Calculated properties

Calculations on orthorhombic antimony(III) selenide (space group Pnma) with r²SCAN+rVV10 yield a mean α<sub>L</sub> (1000 K) of 15.5 ppm/K.
With r²SCAN+rVV10, we obtain for KNaBa2I6 (space group R3) an EFG tensor eigenvalue V<sub>zz</sub> for K of 0.36 ×10²¹ V/m², a η<sub>Q</sub>(K) of 0.00, an absolute value of the nuclear quadrupole coupling constant of potassium of 0.530 MHz, a highest-frequency K NQR line of 0.265 MHz, an EFG tensor eigenvalue V<sub>zz</sub> for Na of 0.03 ×10²¹ V/m² and a η<sub>Q</sub>(Na) of 0.00.
Calculations on monoclinic Ca<sub>2</sub>Pt<sub>6</sub>Si (space group C2/m) with r²SCAN yield a C<sub>11</sub> of 270 GPa, a C<sub>12</sub> of 107 GPa, a C<sub>13</sub> of 113 GPa, a C<sub>22</sub> of 271 GPa, a C<sub>23</sub> of 117 GPa and a C<sub>33</sub> of 220 GPa.
With r²SCAN+U shifted to the HSE06 gap, we obtain for BaSr7Mn2Ti6O24 (space group Amm2) a n<sub>a</sub>(589 nm) of 2.46, a refractive index along the b axis at 589 nm of 2.40 and a refractive index along the c axis at 589 nm of 2.39.